First-principles data

We ran PBEsol on FeTi (Pm-3m, cubic) and found that its density is 6.969 g/cm³, its mean distance to the nearest neighbour is 2.523 Å, its lattice constant a is 2.913 Å and its mean distance from the Fe site to its 8 nearest neighbours is 2.523 Å. In experiments on FeTi (Pm-3m), the density is 6.5 g/cm³ (298 K, as-cast) and a = 2.977 Å (CsCl structure, 298 K).
We ran r2SCAN on LiAl2TaN4 (I-4) and found that its density is 5.41 g/cm³, its energy above competing phases is 122 meV/atom and its cohesive energy is 5.82 eV/atom.
When MnRaO2 (Cmce, orthorhombic) is calculated with r2SCAN+U, the net moment is 0.00 μB per atom.
When Li7N2Br (Amm2) is calculated with r2SCAN+rVV10, the energy of formation is -0.65 eV per atom.
We ran r2SCAN+U on MoCaF6 (P4_2/nnm, tetragonal) (remark: the magnetic order is undecided) and found that its largest atomic moment is 1.10 μB, its magnetisation is 0.00 T and its lead of parallel spins over the best other order is -1 meV per magnetic atom.
We ran PET-OMAD-S (machine-learned potential) on ZnSrSbF (P4/nmm, tetragonal) and found that its elastic constant C44 is 18.94 GPa and its Poisson's ratio (Hill average) is 0.327.
When Zn2Be2AgP3 (R-3m, rhombohedral) is calculated with r2SCAN, the volume is 16.3 Å³ per atom.
We ran r2SCAN on Ni2Gd7B4C7 (I4/mmm, tetragonal) and found that its density is 7.90 g/cm³, its energy above competing phases is -10 meV/atom, its cohesive energy is 6.29 eV/atom and its states at Fermi level is 0.19 per eV per atom.
When SrZnO2 (Pnma) is calculated with r2SCAN+rVV10, the frequency of the strongest Raman line is 413 cm⁻¹, the scattering efficiency of the strongest Raman line above 50 cm⁻¹ is 28.5 10⁻⁹ per cm and steradian, the scattering efficiency of all the Raman lines above 50 cm⁻¹, longitudinal ones aside is 122.0 10⁻⁹ per cm and steradian, the share of the strongest Raman line in the area of all above 50 cm⁻¹, longitudinal ones aside is 23 % and the highest vibration at Γ, without the longitudinal shift is 656 cm⁻¹.
We ran HSE06 on Sn2Ca3Sr (I-42d, tetragonal) and found that its theoretical least direct gap is 1.07 eV.
We ran HSE06@PBE on the cinnabar HgTe(10-10) surface (slab thickness = 5.5 Å) and found that its surface electron affinity is 3.89 eV. Experimentally, HgTe (F-43m) has a surface electron affinity of 5.5 eV.
When body-centered tetragonal In is calculated with r2SCAN, the resistivity times mean free path, ρλ (in the basal plane) is 6.764 10⁻¹⁶ Ω m² and the resistivity times mean free path, ρλ (along c) is 7.921 10⁻¹⁶ Ω m².
When WMoO6 (Pmc21) is calculated with r2SCAN+rVV10, the energy of formation is -2.16 eV per atom.
We ran r2SCAN+U on CoO (P-3m1, trigonal) and found that its density is 6.28 g/cm³, its energy above competing phases is 54 meV/atom and its states at Fermi level is 0.11 per eV per atom. Measurements on CoO (cubic, Fm-3m) find a density of 6.43 g/cm³.
When Ni2ThSi2 (I4/mmm, tetragonal) is calculated with r2SCAN, the energy of formation is -0.86 eV per atom.
We ran PBEsol on HfGe2TiO8 (C2/m, monoclinic) (remark: without LO-TO splitting) and found that its top optical phonon is 798 cm⁻¹.
We ran PBE+D3(BJ) on Zn2MgO3 (I-4m2, tetragonal) (uniaxial strain ∥ [001]: +4.5%) and found that its hole mass (harmonic mean over directions) is 0.681 m_e.
When an isolated sheet of Mo2TiWTe8 (Pm, monoclinic) (2L) is calculated with PBE+D3(BJ), the cleavage energy is 0.70 J/m².
We ran r2SCAN on KCrAs2S7 (C2) and found that its density is 2.73 g/cm³, its energy above competing phases is 52 meV/atom and its cohesive energy is 3.31 eV/atom.
When Al3MoZrSc (R-3m, rhombohedral) is calculated with PBEsol with the coupling to phonons, the Sommerfeld coefficient γ is 13.20 mJ/(mol K²).
We ran G₀W₀@r2SCAN, before the exciton on TaNa3S4 (P-43m, cubic) and found that its theoretical band gap by G0W0, before the exciton is 5.96 eV.
We ran HSE06+D3 on Tc2BiKO6 (R3, rhombohedral) and found that its theoretical band gap is 2.21 eV.
We ran r2SCAN on AgCsCl2 (Cmce, orthorhombic) and found that its density is 3.84 g/cm³, its energy above competing phases is 29 meV/atom and its cohesive energy is 2.98 eV/atom.
We ran PBEsol on anti-CdCl2-type Cs2O and found that its theoretical band gap is 0.93 eV. In experiments on it, the band gap is 2.0 eV (n-type).